rMS-RPBEl predicts that a Co2 Ni1 Pd1(11$\bar{2}$0) slab (space group P$\bar{6}$m2) (7.7 Å slab) has a density of states within about 0.2 eV of the Fermi level of 0.870 states/eV per atom, a spin polarisation near the Fermi level of -69.48 % and a largest spin moment on one atom of 2.044 μB.
derived from HSE06, and from the study of self-trapping (r²SCAN, with the carrier's self-interaction removed), with any spin-orbit correction predicts that Ca3 O6 Po1 (space group R$\bar{3}$) has a calculated band gap, with any spin-orbit shift, less the depth of the self-trapped electron's level of 1.69 eV.
r2SCAN meta-GGA predicts that Cu3PSe4 (space group I-42m) has a mean electron effective mass of 0.36 m_e.
the study of a defect in DD-RSH-CAM (with r²SCAN+rVV10's lattice and size correction) predicts that manganese on the magnesium site in Mg3 S1 Se2 (space group Cc) has a defect's donor level by DD-RSH-CAM, below the conduction-band bottom of 4.46 eV and a defect's deepest level by DD-RSH-CAM, from the nearer band edge of 0.34 eV.
r2SCAN meta-GGA gives ZrFe4Al (space group F-43m) a shear modulus of 75 GPa.
r2SCAN meta-GGA predicts that Ga2 Ir1 Pt1 (space group P4/mmm) has a formation energy of -0.48 eV/atom.
r²SCAN+rVV10 predicts that Au(001) on TiO2-terminated cubic perovskite-structured BaTiO$_3$(001) (remark: this method failed a lab check: a work of adhesion's change between two substrates) has a work of separation of 1.00 J/m², a work of adhesion (at most twice the metal's surface energy) of 1.00 J/m² and a contact angle of 107 degrees.
r2SCAN meta-GGA gives the (11-23) surface of NiAlSi (space group R-3m) (no spin) a surface energy of 1.74 J/m2.
r²SCAN+SOC predicts that positive charge carriers (holes) in Ag1 Cd2 In1 Se4 (space group I$\bar{4}$2m) (remark: The undoped crystal's own electrons and holes change the coefficient by 10 μV/K or more up to 10¹⁹ per cm³ at 900 K, and the second set's often at heavier doping and lower temperature too. Those values hang on the gap, and on giving electrons and holes the same relaxation time. r2SCAN usually makes a gap too narrow. HSE06 gives these bands a gap of 1.13 eV) has a highest power factor over relaxation time (with a coefficient of at least 100 microvolt per K, 300 K) of 7.2 ×10¹⁰ W/(m K² s).
r2SCAN meta-GGA predicts that ordered Ba$_{0.5}$Ca$_{0.5}$Pd (space group Amm2) has a quadrupole coupling size (Ca) of 1.68 MHz and a highest NQR line (Ca) of 0.350 MHz.
MACE-MPA-0 (machine-learned potential) predicts that Co3 Ni1 Pd2 Sn2 (space group P$\bar{4}$m2) (remark: doubtful: it relaxed to a cell whose proportions differ from the given one's by over 8%) has a lowest optical phonon at the zone centre (negative if imaginary) of 42.03 cm⁻¹.
r2SCAN meta-GGA predicts that As2 Ni7 Sb1 (space group I4/mmm) has a nearest neighbours (Ni–As) of 2.32 Å, a nearest neighbours (Ni–Ni) of 2.60 Å and a nearest neighbours (Ni–Sb) of 2.60 Å.